Calculated properties

crystal	symmetry	theory	net magnetic moment per formula unit [μB]
Au2FeO6Sc	C2/c, monoclinic	r2SCAN+U	0.00
AgPt3Sr4	Pmm2, orthorhombic	r²SCAN	0.00